## Pd2EuSrAs2 (Imm2)
DFT (r2SCAN) results
unit cell volume: 550.3 Å³
number of atoms in the cell: 24

## La2Y2Pb2C (I4/mmm)
DFT (r2SCAN) results
unit cell volume: 405.3 Å³
number of atoms in the cell: 14

## Al2MgSe4 (I-4)
r2SCAN+rVV10 results
unit cell volume (14 atoms): 351.5 Å³
volume per atom: 25.11 Å³

## Pd2TiZrSi2 (R3m)
DFT (PBEsol) results
unit cell volume (hexagonal axes): 312.4 Å³
number of formula units Z: 3

## TiLa2SrO6 (C2/m)
DFT (r2SCAN) results
unit cell volume: 291.4 Å³
number of atoms in the cell: 20

## wurtzite indium antimonide
DFT (r2SCAN) results
unit cell volume (4 atoms): 140.9 Å³

## V3ZrTi4C4 (R3m)
GFN1-xTB (tight binding) results
remark: doubtful: it relaxed to a cell whose proportions differ from the given one's by over 8%
unit cell volume (hexagonal axes): 419.7 Å³
number of atoms in the cell: 36
volume per atom: 11.66 Å³

## GaInTe2 (P6_3mc)
hybrid DFT (HSE06) results
unit cell volume: 286.5 Å³
number of atoms in the cell: 8
volume per atom: 35.81 Å³

## FeYAsO6 (P-1)
r2SCAN+U+rVV10 results
unit cell volume: 207.2 Å³
number of atoms in the cell: 18

## Zr4C3P (R-3m)
hybrid DFT (HSE06) results
unit cell volume (hexagonal axes): 339.9 Å³
number of formula units Z: 3

## SnCd2GeAs4 (I-4)
DFT (LDA) results
unit cell volume: 414.6 Å³
number of formula units Z: 2

## VFeCo6 (P-6m2)
DFT (PBEsol) results
remark: doubtful
unit cell volume: 84.26 Å³
number of atoms in the cell: 8

## AlIn3N3Sb (P3m1)
rev-vdW-DF2 results
unit cell volume: 145.6 Å³
number of formula units Z: 1

## Pu2MgCl6 (C2/m)
r2SCAN+rVV10 results
unit cell volume: 471.4 Å³
number of formula units Z: 2

## CdLiPSe4 (I-4)
r2SCAN+D3(BJ) results
unit cell volume (Z = 2): 368.4 Å³

## In4MgLi3 (P-4m2)
PET-OMAD-S (machine-learned potential) results
unit cell volume: 167.0 Å³
number of formula units Z: 1

## Pt8B (Fm-3m)
DFT (r2SCAN) results
unit cell volume (36 atoms): 527.4 Å³

## BiRbO2 (C2/c)
PBE+D3(BJ) results
unit cell volume (Z = 4): 338.7 Å³
volume per atom: 21.17 Å³

## MoPt2-type VPt2 (Immm)
B3LYP results
unit cell volume: 92.76 Å³
number of atoms in the cell: 6

## In2Sc2Te3 (R-3m)
PBE+D3(BJ) results
unit cell volume (hexagonal axes): 619.6 Å³
number of atoms in the cell: 21

## Hf4ZrN4 (I4/m)
HISS results
unit cell volume (18 atoms): 231.2 Å³

## EuKSiS4 (P2_1)
DFT (PBE) results
unit cell volume (14 atoms): 372.1 Å³

## Sn2Au2Mg2Sr (R-3m)
rMS-RPBEl results
unit cell volume (hexagonal axes): 509.2 Å³
number of atoms in the cell: 21

## stannite copper magnesium tin selenide
hybrid DFT (HSE06) results
unit cell volume (16 atoms): 388.6 Å³
volume per atom: 24.29 Å³

## Ca2N2F (C2/c)
DFT (r2SCAN) results
unit cell volume: 295.4 Å³
number of atoms in the cell: 20

## LiCr4Tc(CO)20(C2HNF2)3(CN)F2 (P1)
r2SCAN+rVV10 results
unit cell volume: 896.9 Å³
number of formula units Z: 1
volume per atom: 13.19 Å³

## GaAlSc2N4 (Cm)
AM05 results
unit cell volume: 162.8 Å³
number of formula units Z: 2

## CsHgInI4 (P21/m)
r2SCAN+rVV10 results
unit cell volume (Z = 2): 634.5 Å³
volume per atom: 45.32 Å³

## Al2ScYP4 (R-3m)
PET-OMAD-S (machine-learned potential) results
unit cell volume (hexagonal axes): 862.6 Å³
number of atoms in the cell: 48

## CaSrF4 (P4/mmm)
DFT (LDA) results
unit cell volume: 82.90 Å³
number of formula units Z: 1

## RuAl2 (Fm-3m)
PET-MAD-S 1.6 (machine-learned potential) results
unit cell volume: 200.2 Å³
number of formula units Z: 4

## Ni6CoMn (Pmm2)
MEAM (force field) results
unit cell volume (Z = 1): 89.37 Å³